At the r2SCAN level, PdAs2 (C2/c) shows a vibrational entropy (50 K) of 9.6 J/(mol K), a vibrational entropy (100 K) of 31.5 J/(mol K), a vibrational entropy (200 K) of 69.9 J/(mol K), a vibrational entropy (298 K) of 96.6 J/(mol K), a vibrational entropy (600 K) of 147.0 J/(mol K) and a vibrational entropy (1000 K) of 184.8 J/(mol K).